Formula	System	Functional	Remark	Result
AgMg(110)–C(111) (diamond type) interface	-	r2SCAN+rVV10 with HSE06 band edges	-	electron barrier 3.83 eV
ScAl₃(100) [Pm3̄m] on InGaSb₂(001) [P4̄m2] [zincblende (100)]	-	r2SCAN+rVV10 with HSE06 band edges	this method failed a lab check: a barrier's change between two metals on one substrate	electron barrier -0.06 eV; hole barrier 0.17 eV
Au(110) [Fm3̄m] on ThCl₄(101) [I4₁/amd]	-	r2SCAN+rVV10 with HSE06 band edges	this method failed a lab check: a barrier's change between two metals on one substrate	electron barrier 1.77 eV; hole barrier 3.30 eV
LaPt₂(110) [Fd3̄m] on CaF₂(110) [Fm3̄m]	-	r2SCAN+rVV10 with HSE06 band edges	this method failed a lab check: a barrier's change between two metals on one substrate	electron barrier 2.82 eV; hole barrier 6.67 eV
La/CdTe(001)	-	r2SCAN with HSE06 band edges	this method failed a lab check: a barrier's change between two contacts on one III–V crystal; this method failed a lab check: a barrier's change between two nitrides or other such compounds on Si or Ge	electron barrier -0.212 eV; hole barrier 1.46 eV
Pd₂Si(101̄0) [P6̄2m] on BaAu₂O₄(100) [I4₁/a]	-	r2SCAN+rVV10 with HSE06 band edges	this method failed a lab check: a barrier's change between two metals on one substrate	electron barrier 0.803 eV; hole barrier 2.20 eV
Ni₃Sn₄(001) [C2/m] on CuInSe₂(110) [I4̄2d]	-	r2SCAN+rVV10 with HSE06 band edges	this method failed a lab check: a barrier's change between two metals on one substrate	electron barrier -0.07 eV; hole barrier 0.81 eV
V3Si on O-terminated diamond(111)	-	r2SCAN with HSE06 band edges	this method failed its lab check	electron barrier 3.38 eV; hole barrier 1.91 eV
Pnnm CrB4(001) on Pnma YScO3(110)	-	r2SCAN+rVV10 with HSE06 band edges	this method failed a lab check: a barrier's change between two metals on one substrate	electron barrier 2.72 eV; hole barrier 3.59 eV
Ta(110) [Im3̄m] on Ba₂ZnN₂(001) [I4/mmm], fit 3	-	r2SCAN+rVV10 with HSE06 band edges	this method failed a lab check: a barrier's change between two metals on one substrate	electron barrier 0.128 eV; hole barrier 1.06 eV
VSi₂/Si(001), with P segregation	-	r2SCAN with HSE06 band edges	this method failed its lab check	electron barrier 0.60 eV; hole barrier 0.52 eV
V2Ga5 on InGaP2(001)	-	r2SCAN with HSE06 band edges	this method failed its lab check	electron barrier 0.80 eV; hole barrier 0.94 eV
P4/mbm V3B2(201) on P42/mnm SnO2(100)	-	r2SCAN+rVV10 with HSE06 band edges	this method failed a lab check: a barrier's change between two metals on one substrate	electron barrier -0.502 eV; hole barrier 3.35 eV
Cd on InAs(110)	-	r2SCAN with HSE06 band edges	this method failed a lab check: a barrier's change between two contacts on one III–V crystal; this method failed a lab check: a barrier's change between two nitrides or other such compounds on Si or Ge	electron barrier -0.196 eV; hole barrier 0.446 eV
ScNiSi/CdZnTe₂(001)	-	r2SCAN with HSE06 band edges	this method failed its lab check	electron barrier 0.90 eV; hole barrier 0.57 eV
monolayer MoSe₂ in contact with NbSe₂	-	r2SCAN+rVV10 with HSE06 band edges	this method failed a lab check: a barrier's change between two contacts, against spectra	electron barrier 1.64 eV; hole barrier 0.160 eV
Hf₂Ni/ZnSe(001)	-	r2SCAN with HSE06 band edges	this method failed its lab check	electron barrier 0.97 eV; hole barrier 1.32 eV
NiZn/SiGe(001)	-	r2SCAN with HSE06 band edges	this method failed its lab check	electron barrier 0.60 eV; hole barrier 0.43 eV
GaN with a Hf₀.₇Sc₀.₃O₁.₈₅ overlayer	-	r2SCAN with hybrid band edges	a learned potential made the glass; this method failed a lab check: barrier for electrons	electron barrier 1.939 eV
NbS/β-Ga₂O₃(100)	-	r2SCAN with HSE06 band edges	this method failed its lab check	electron barrier 1.05 eV; hole barrier 3.13 eV
NbRu(111) [P4/mmm] on KTaO₃(110) [Pm3̄m]	-	r2SCAN+rVV10 with HSE06 band edges	this method failed a lab check: a barrier's change between two metals on one substrate	electron barrier -0.181 eV; hole barrier 3.61 eV
monolayer HfS₂ in contact with TaN(110)	-	r2SCAN+rVV10 with HSE06 band edges	this method failed a lab check: a barrier's change between two contacts, against spectra	electron barrier 0.228 eV; hole barrier 1.826 eV
C49-TiSi₂(021)/Si(110) interface with interstitial Cu	2D concentration of 1.19×10¹⁴ atoms per cm²	r2SCAN meta-GGA	another sort of site lies lower; an idealized interface; this method failed its lab check	electron barrier 0.30 eV; hole barrier 0.48 eV
YB₁₂/Si(110)	-	r2SCAN with HSE06 band edges	this method failed its lab check	electron barrier 0.65 eV; hole barrier 0.47 eV
TaAs(001) [I4₁md] on Bi₂TeO₆(010) [Cmce]	-	r2SCAN+rVV10 with HSE06 band edges	this method failed a lab check: a barrier's change between two metals on one substrate	electron barrier 0.19 eV; hole barrier 2.77 eV
Ta₅Si₃/GaN(0001̄)	-	r2SCAN with HSE06 band edges	this method failed its lab check	electron barrier 0.63 eV; hole barrier 2.52 eV
TiAl(101)–rock salt-type LiCl(001) interface	-	r2SCAN+rVV10 with HSE06 band edges	-	electron barrier 3.33 eV
CuZn(110)–Ga₂O₃(010) (β-gallia type) interface	-	r2SCAN+rVV10 with HSE06 band edges	-	electron barrier 1.58 eV
In(101)–fluorite-type CaF₂(110) interface	-	r2SCAN+rVV10 with HSE06 band edges	-	electron barrier 3.72 eV
Nb(110)–ZrO₂(001) (baddeleyite type) interface	-	r2SCAN+rVV10 with HSE06 band edges	-	electron barrier 1.03 eV
ScNi/Si(001)	-	r2SCAN with HSE06 band edges	this method failed its lab check	electron barrier 0.29 eV; hole barrier 0.83 eV
NbNi₃/InAlAs₂(001)	-	r2SCAN with HSE06 band edges	this method failed its lab check	electron barrier 0.68 eV; hole barrier 0.68 eV